According to DFT (LDA), boron monophosphide (BP) in Fmm2, No. 42 has a volume of the unit cell (8 atoms) of 127.7 Å³.
At the SCAN level, LaSb2O4I in P4/mmm shows a volume of the unit cell of 146.3 Å³, a number of formula units Z of 1 and a volume per atom of 18.29 Å³.
According to rVV10, hcp argon has a volume of the unit cell (2 atoms) of 68.25 Å³.
According to DFT (r2SCAN), ordered Cs0.2Rb0.8F in I4/m, No. 87 has a volume of the unit cell of 467.4 Å³ and a number of atoms in the cell of 20.
At the DFT (r2SCAN) level, YPtPdIn in P63mc, No. 186 shows a volume of the unit cell of 161.9 Å³ and a number of formula units Z of 2.
According to r2SCAN+U, BaMgO2 in P3121, No. 152 has a volume of the unit cell (12 atoms) of 203.6 Å³.
At the DFT (r2SCAN) level, Sc5Sb4S in I4/mmm, No. 139 shows a volume of the unit cell (20 atoms) of 479.4 Å³.
According to DFT (r2SCAN), AlIn5NAs5 in Pm, No. 6 has a volume of the unit cell (Z = 1) of 297.3 Å³.
At the r2SCAN+SOC level, TiPt6Pd in P4/mmm shows a volume of the unit cell of 120.6 Å³ and a number of formula units Z of 1.
According to DFT-PBE, SmRu in Pm-3m, No. 221 has a volume of the unit cell (Z = 1) of 41.72 Å³.
According to MACE-MPA-0 (machine-learned potential), Mn2Ti3GaS8 in R-3m, No. 166 (remark: not the ground state) has a volume of the unit cell (hexagonal axes, Z = 3) of 797.6 Å³.
At the DFT (r2SCAN) level, Sr2PO3N in Pnma, No. 62 shows a volume of the unit cell (Z = 4) of 390.0 Å³.
At the hybrid DFT (HSE06) level, GaAlAsP in R3m, No. 160 shows a volume of the unit cell (hexagonal axes) of 259.9 Å³ and a number of formula units Z of 3.
According to DFT (r2SCAN), MoWFe8 in Cmmm has a volume of the unit cell of 247.5 Å³ and a number of atoms in the cell of 20.
At the hybrid DFT (HSE06) level, anti-La2O3-type trimagnesium dinitride shows a volume of the unit cell of 56.90 Å³ and a number of formula units Z of 1.
According to SevenNet-l3i5 (machine-learned potential), MgZr4Zn in P4/mmm has a volume of the unit cell of 130.9 Å³, a number of formula units Z of 1 and a volume per atom of 21.81 Å³.
At the PET-MAD-S 1.6 (machine-learned potential) level, Cu4S2SeTe in P3m1, No. 156 shows a volume of the unit cell of 156.9 Å³ and a number of atoms in the cell of 8.
According to DFT-PBEsol, scandium trifluoride (ScF3) in R-3c, No. 167 has a volume of the unit cell (hexagonal axes, 24 atoms) of 390.7 Å³.
According to DFT (r2SCAN), TaSi2N4 in P63/mmc, No. 194 has a volume of the unit cell of 151.1 Å³ and a number of formula units Z of 2.
According to DFT (r2SCAN), Ir2Pd2CoNi3Si4 in Fmm2 has a volume of the unit cell (Z = 4) of 591.8 Å³.
At the r2SCAN+rVV10 level, scheelite-type calcium molybdenum oxide shows a volume of the unit cell (Z = 4) of 305.8 Å³ and a volume per atom of 12.74 Å³.
According to hybrid DFT (HSE06), Tl2NbO3F in I4mm, No. 107 has a volume of the unit cell (Z = 2) of 244.9 Å³ and a volume per atom of 17.49 Å³.
At the PET-MAD-S 1.6 (machine-learned potential) level, Ca2AgAuAs2 in P-6m2, No. 187 shows a volume of the unit cell (Z = 1) of 134.3 Å³ and a volume per atom of 22.39 Å³.
According to DFT (LDA), Li2ZnSi in P63/mmc, No. 194 has a volume of the unit cell (8 atoms) of 118.8 Å³.